At the r²SCAN+rVV10 with HSE06 band edges level, a zirconium dopant on a lanthanum site in monoclinic LaBi3Te6 in P21/m shows a zero phonon line (hole capture at charge 0) of 0.89 eV, a relaxation energy (hole capture at charge 0) of 0.11 eV, an emission peak if radiative (hole capture at charge 0) of 0.78 eV and an emission width at 300 K (hole capture at charge 0) of 0.18 eV.

At the HSE06 level, an arsenic dopant on a nitrogen site in AlN shows a zero phonon line (electron capture at charge +1) of 4.34 eV, a relaxation energy (electron capture at charge +1) of 0.75 eV, a mean phonon energy (electron capture at charge +1) of 77 meV, a lower bound on the Huang Rhys factor (electron capture at charge +1) of 9.8, a classical barrier to nonradiative capture (electron capture at charge +1) of 4.27 eV and an emission peak if radiative (electron capture at charge +1) of 3.59 eV.

According to r²SCAN with HSE06 band edges, an aluminum dopant on a silicon site in stillwellite-type LaSiBO5 in P31 (remark: further charges may be stable) has a zero phonon line (electron capture at charge 0) of 5.96 eV, a relaxation energy (electron capture at charge 0) of 1.37 eV, a mean phonon energy (electron capture at charge 0) of 58 meV, a lower bound on the Huang Rhys factor (electron capture at charge 0) of 23.5, a classical barrier to nonradiative capture (electron capture at charge 0) of 3.86 eV and an emission peak if radiative (electron capture at charge 0) of 4.59 eV.

At the r²SCAN+rVV10 with HSE06 band edges level, a zinc vacancy in leiteite (ZnAs2O4) shows a zero phonon line (electron capture at charge -1) of 2.72 eV, a relaxation energy (electron capture at charge -1) of 0.88 eV, a mean phonon energy (electron capture at charge -1) of 69 meV, a lower bound on the Huang Rhys factor (electron capture at charge -1) of 12.9, a classical barrier to nonradiative capture (electron capture at charge -1) of 0.96 eV and an emission peak if radiative (electron capture at charge -1) of 1.84 eV.

According to r²SCAN+rVV10 with HSE06 band edges, Pm on Ag's site in AgGaTe2 in I-42d (remark: further charges may be stable) has a zero phonon line (hole capture at charge 0) of 0.63 eV and a mean phonon energy (hole capture at charge 0) of 11 meV.

At the r²SCAN with HSE06 band edges level, a chlorine dopant on an oxygen site in NZP-type BaZr4(PO4)6 (18f (0.07, 0.22, 0.7)) shows a zero phonon line (hole capture at charge -1) of 3.86 eV, a relaxation energy (hole capture at charge -1) of 1.65 eV, a mean phonon energy (hole capture at charge -1) of 81 meV, a lower bound on the Huang Rhys factor (hole capture at charge -1) of 20.4, a classical barrier to nonradiative capture (hole capture at charge -1) of 0.75 eV and an emission peak if radiative (hole capture at charge -1) of 2.22 eV.

At the DD-RSH-CAM level, a molybdenum dopant on a titanium site in rhombohedral Pb2ZrTiO6 in R3m shows a zero phonon line (hole capture at charge +1) of 2.20 eV, a relaxation energy (hole capture at charge +1) of 1.10 eV, a mean phonon energy (hole capture at charge +1) of 81 meV, a classical barrier to nonradiative capture (hole capture at charge +1) of 0.27 eV, an emission peak if radiative (hole capture at charge +1) of 1.10 eV and an emission width at 300 K (hole capture at charge +1) of 0.73 eV.

At the r²SCAN with HSE06 band edges level, a zinc vacancy in minrecordite (CaZn(CO3)2) (remark: further charges may be stable) shows a zero phonon line (electron capture at charge -1) of 4.05 eV, a relaxation energy (electron capture at charge -1) of 1.35 eV, a mean phonon energy (electron capture at charge -1) of 95 meV, a classical barrier to nonradiative capture (electron capture at charge -1) of 1.35 eV, an emission peak if radiative (electron capture at charge -1) of 2.70 eV and an emission width at 300 K (electron capture at charge -1) of 0.87 eV.

According to HSE06, a nitrogen-on-boron antisite defect in cubic BN in F-43m has a zero phonon line (electron capture at charge +1) of 2.96 eV, a relaxation energy (electron capture at charge +1) of 0.98 eV, a mean phonon energy (electron capture at charge +1) of 120 meV, a lower bound on the Huang Rhys factor (electron capture at charge +1) of 8.2, a classical barrier to nonradiative capture (electron capture at charge +1) of 1.00 eV and an emission peak if radiative (electron capture at charge +1) of 1.98 eV.

At the HSE06 level, the carbon self-interstitial in moissanite-6H (SiC) shows a zero phonon line (electron capture at charge +2) of 1.82 eV, a relaxation energy (electron capture at charge +2) of 0.53 eV, a mean phonon energy (electron capture at charge +2) of 106 meV, a lower bound on the Huang Rhys factor (electron capture at charge +2) of 5.1, a classical barrier to nonradiative capture (electron capture at charge +2) of 0.77 eV and an emission peak if radiative (electron capture at charge +2) of 1.28 eV.

At the r²SCAN with HSE06 band edges level, B on Zr's site in HfZrO4 in P21 shows a zero phonon line (electron capture at charge 0) of 4.40 eV, a relaxation energy (electron capture at charge 0) of 1.33 eV, a mean phonon energy (electron capture at charge 0) of 59 meV and a lower bound on the Huang Rhys factor (electron capture at charge 0) of 22.7.

At the r²SCAN with HSE06 band edges level, a nickel dopant on a silver site in rhombohedral Ag3NSeO3 in R3c shows a zero phonon line (hole capture at charge 0) of 1.37 eV, a relaxation energy (hole capture at charge 0) of 0.55 eV, a mean phonon energy (hole capture at charge 0) of 26 meV, a classical barrier to nonradiative capture (hole capture at charge 0) of 0.31 eV, an emission peak if radiative (hole capture at charge 0) of 0.82 eV and an emission width at 300 K (hole capture at charge 0) of 0.41 eV.

At the r²SCAN with HSE06 band edges level, interstitial O in Hf7ZrO16 in P1 (remark: further charges may be stable) shows a zero phonon line (electron capture at charge 0) of 3.34 eV and a classical barrier to nonradiative capture (electron capture at charge 0) of 0.01 eV.

According to r²SCAN with HSE06 band edges, a gallium vacancy in rhombohedral Zn3InGaO6 in R3m has a zero phonon line (electron capture at charge -2) of 1.07 eV, a relaxation energy (electron capture at charge -2) of 0.89 eV, a mean phonon energy (electron capture at charge -2) of 44 meV, a lower bound on the Huang Rhys factor (electron capture at charge -2) of 20.2 and a classical barrier to nonradiative capture (electron capture at charge -2) of 0.01 eV.

At the HSE06 level, a fluorine dopant on an oxygen site in trigonal LiNbO3 (remark: further charges may be stable) shows a zero phonon line (hole capture at charge 0) of 4.32 eV, a relaxation energy (hole capture at charge 0) of 0.86 eV, a mean phonon energy (hole capture at charge 0) of 91 meV, a lower bound on the Huang Rhys factor (hole capture at charge 0) of 9.4, a classical barrier to nonradiative capture (hole capture at charge 0) of 3.49 eV and an emission peak if radiative (hole capture at charge 0) of 3.46 eV.

According to r²SCAN with HSE06 band edges, a sulfur-on-fluorine antisite defect in tetragonal BaCuSF in P4/nmm (remark: further charges may be stable) has a zero phonon line (electron capture at charge 0) of 2.61 eV.

According to r²SCAN with HSE06 band edges, an oxygen vacancy in cubic MgCd3O4 in P-43m (remark: further charges may be stable) has a zero phonon line (hole capture at charge 0) of 1.20 eV, a relaxation energy (hole capture at charge 0) of 0.42 eV, a mean phonon energy (hole capture at charge 0) of 30 meV, a lower bound on the Huang Rhys factor (hole capture at charge 0) of 14.2, a classical barrier to nonradiative capture (hole capture at charge 0) of 0.36 eV and an emission peak if radiative (hole capture at charge 0) of 0.78 eV.

At the r²SCAN with HSE06 band edges level, lithium in an interstitial position in orthorhombic CsOH·2H2O in Pca21 (remark: further charges may be stable) shows a zero phonon line (hole capture at charge 0) of 4.82 eV, a relaxation energy (hole capture at charge 0) of 3.65 eV, a mean phonon energy (hole capture at charge 0) of 174 meV and a classical barrier to nonradiative capture (hole capture at charge 0) of 0.09 eV.

According to r²SCAN with HSE06 band edges, Zr on Y's site in YCuOSe in P4/nmm has a zero phonon line (hole capture at charge 0) of 1.79 eV, a relaxation energy (hole capture at charge 0) of 0.60 eV, a mean phonon energy (hole capture at charge 0) of 22 meV, a classical barrier to nonradiative capture (hole capture at charge 0) of 0.60 eV, an emission peak if radiative (hole capture at charge 0) of 1.19 eV and an emission width at 300 K (hole capture at charge 0) of 0.43 eV.

At the HSE06 level, iron in an interstitial position in MgO (remark: further charges may be stable) shows a zero phonon line (hole capture at charge +1) of 3.45 eV, a relaxation energy (hole capture at charge +1) of 1.53 eV, a mean phonon energy (hole capture at charge +1) of 62 meV, a lower bound on the Huang Rhys factor (hole capture at charge +1) of 24.5, a classical barrier to nonradiative capture (hole capture at charge +1) of 0.61 eV and an emission peak if radiative (hole capture at charge +1) of 1.92 eV.

At the r²SCAN with HSE06 band edges level, a strontium vacancy in monoclinic Sr6Sc2Al4O15 in C2 (Wyckoff site 4c, atomic coordinates 0.16, 0.55, 0.97) shows a zero phonon line (electron capture at charge 0) of 4.47 eV, a relaxation energy (electron capture at charge 0) of 4.16 eV, a mean phonon energy (electron capture at charge 0) of 71 meV, a lower bound on the Huang Rhys factor (electron capture at charge 0) of 58.4 and a classical barrier to nonradiative capture (electron capture at charge 0) of 0.01 eV.

According to r²SCAN+rVV10 with HSE06 band edges, a chlorine vacancy in double perovskite Cs2NaErCl6 has a zero phonon line (hole capture at charge 0) of 4.93 eV, a relaxation energy (hole capture at charge 0) of 1.14 eV, a mean phonon energy (hole capture at charge 0) of 19 meV, a lower bound on the Huang Rhys factor (hole capture at charge 0) of 59.6, a classical barrier to nonradiative capture (hole capture at charge 0) of 3.15 eV and an emission peak if radiative (hole capture at charge 0) of 3.79 eV.

At the r²SCAN+rVV10 with HSE06 band edges level, Se vacancy in CsSnSe3 in P-1 (site 2i at 0.19 0.62 0.61) (remark: further charges may be stable; From another starting structure this defect rearranged the whole cell, so a lower form exists, its energies are upper limits, and its levels may be wrong) shows a zero phonon line (hole capture at charge -1) of 1.58 eV, a relaxation energy (hole capture at charge -1) of 0.53 eV, a mean phonon energy (hole capture at charge -1) of 14 meV, a lower bound on the Huang Rhys factor (hole capture at charge -1) of 37.9, a classical barrier to nonradiative capture (hole capture at charge -1) of 0.52 eV and an emission peak if radiative (hole capture at charge -1) of 1.05 eV.

According to r²SCAN with HSE06 band edges, the selenium self-interstitial in olivine-type Mg2GeSe4 (remark: further charges may be stable) has a zero phonon line (electron capture at charge +1) of 1.86 eV, a relaxation energy (electron capture at charge +1) of 0.68 eV, an emission peak if radiative (electron capture at charge +1) of 1.18 eV and an emission width at 300 K (electron capture at charge +1) of 0.45 eV.

According to r²SCAN with HSE06 band edges, interstitial O in LaSbO4 in P21/c has a zero phonon line (hole capture at charge -2) of 2.52 eV.

At the r²SCAN with HSE06 band edges level, copper in an interstitial position in orthorhombic YF3 in Pnma (remark: further charges may be stable) shows a zero phonon line (electron capture at charge +2) of 5.94 eV, a relaxation energy (electron capture at charge +2) of 1.85 eV, a mean phonon energy (electron capture at charge +2) of 57 meV, a lower bound on the Huang Rhys factor (electron capture at charge +2) of 32.6, a classical barrier to nonradiative capture (electron capture at charge +2) of 2.26 eV and an emission peak if radiative (electron capture at charge +2) of 4.09 eV.

At the r²SCAN+rVV10 with HSE06 band edges level, Sn on In's site in InAsS4 in I-4 (remark: further charges may be stable) shows a zero phonon line (hole capture at charge -1) of 1.90 eV, a relaxation energy (hole capture at charge -1) of 0.77 eV, a mean phonon energy (hole capture at charge -1) of 18 meV, a lower bound on the Huang Rhys factor (hole capture at charge -1) of 42.5, a classical barrier to nonradiative capture (hole capture at charge -1) of 0.41 eV and an emission peak if radiative (hole capture at charge -1) of 1.12 eV.

According to r²SCAN with HSE06 band edges, hydrogen in an interstitial position in monoclinic BaAs2O6 in C2/c has a zero phonon line (hole capture at charge -1) of 3.03 eV, a relaxation energy (hole capture at charge -1) of 1.40 eV, a mean phonon energy (hole capture at charge -1) of 53 meV, a lower bound on the Huang Rhys factor (hole capture at charge -1) of 26.6, a classical barrier to nonradiative capture (hole capture at charge -1) of 0.48 eV and an emission peak if radiative (hole capture at charge -1) of 1.64 eV.

At the r²SCAN+rVV10 with HSE06 band edges level, a zinc vacancy in triclinic ZnIn2TeSe3 in P1 shows a zero phonon line (electron capture at charge -1) of 0.70 eV, a relaxation energy (electron capture at charge -1) of 0.28 eV, a mean phonon energy (electron capture at charge -1) of 18 meV, a lower bound on the Huang Rhys factor (electron capture at charge -1) of 15.6, a classical barrier to nonradiative capture (electron capture at charge -1) of 0.16 eV and an emission peak if radiative (electron capture at charge -1) of 0.42 eV.

At the r²SCAN with HSE06 band edges level, an iron dopant on an indium site in monoclinic In3AlN4 in Cm (Wyckoff position 2a (0, 0, 0)) shows a zero phonon line (electron capture at charge +1) of 0.76 eV.

According to DD-RSH-CAM, a sulfur-on-zinc antisite defect in sphalerite (ZnS) has a zero phonon line (hole capture at charge -1) of 2.54 eV, a relaxation energy (hole capture at charge -1) of 1.47 eV, a mean phonon energy (hole capture at charge -1) of 13 meV, a lower bound on the Huang Rhys factor (hole capture at charge -1) of 113.5, a classical barrier to nonradiative capture (hole capture at charge -1) of 0.20 eV and an emission peak if radiative (hole capture at charge -1) of 1.07 eV.

According to r²SCAN with HSE06 band edges, a nitrogen dopant on an oxygen site in trigonal Sc2In4O9 in P-3c1 (at (x, y, z) = (0.04, 0.36, 0.92), Wyckoff 12g) (remark: further charges may be stable) has a zero phonon line (hole capture at charge -1) of 2.17 eV, a relaxation energy (hole capture at charge -1) of 0.89 eV, a mean phonon energy (hole capture at charge -1) of 53 meV, a lower bound on the Huang Rhys factor (hole capture at charge -1) of 16.6, a classical barrier to nonradiative capture (hole capture at charge -1) of 0.46 eV and an emission peak if radiative (hole capture at charge -1) of 1.28 eV.